First-principles data

## Hf2Ti5N7 [R-3m]
PET-MAD-S 1.6 (machine-learned potential) results
elastic tensor component C44: 186.6 GPa
VRH Poisson's ratio: 0.249

## Ti₃In₅ [No. 47]
r2SCAN meta-GGA results
stiffness matrix element C44: 54.5 GPa
stiffness matrix element C55: 54.5 GPa
stiffness matrix element C66: 62.6 GPa

## NbTiMo₄ [No. 35]
r2SCAN meta-GGA results
dimensionless electron–phonon coupling λel-ph: 0.644
conduction-electron mean free path at room temperature: 6.922 nm

## BaPdSn₂ [No. 166]
r2SCAN meta-GGA results
cell volume per atom: 29 Å³/atom

## ordered V₂In₀.₅Ga₀.₅C [No. 187]
r2SCAN meta-GGA results
Drude plasma frequency: 3.63 eV
rms electron group velocity at EF: 3.21 ×10⁵ m/s
interconnect figure of merit ρλ: 13.1 ×10⁻¹⁶ Ω m²
lowest plasma frequency ωp: 2.54 eV
maximum Drude plasma frequency: 4.07 eV
electrical resistivity times electron mean free path (ρ·λ) for transport along the best axis: 10.8 ×10⁻¹⁶ Ω m²

## CuCrO₂ [No. 63], -1.5% uniaxial strain along [100]
DFT (PBEsol) results
maximum first-shell Cu–neighbour separation r_max: 1.837 Å
mean lateral strain ε_lat: 0.316 %

## TiNiAl₆ [No. 5], -2.4% uniaxial strain along [100], other dimensions held
HSE06 hybrid DFT results
electronic DOS in a window of about ±0.4 eV centered on the Fermi energy: 0.284 states/eV per atom
energy relative to the unstrained structure: 5.441 meV atom⁻¹
uniaxial stress (tension positive): -5.097 GPa

## SrRhV2O8 [P-3m1]
r2SCAN meta-GGA results
unscreened Drude plasma energy: 0.99 eV
minimum unscreened plasma energy over polarizations: 0.39 eV
energy of the lowest plasmon mode: 0.87 eV
photon-energy span of the clear window above the plasmon: 0.48 eV
solar-weighted absorptance of an optically thick sample: 80 %
daylight transmittance of a 10 nm film: 84 %